Computed values

Crystal	Symmetry	Functional	Remark	ΔE_mix vs. Pn-3m Cu2O and Pn-3m Cu2Se [meV per atom]
cubic Cu4SeO	P-43m, cubic	LDA	doubtful: the cell and its end members may not have kept one structure	-7.035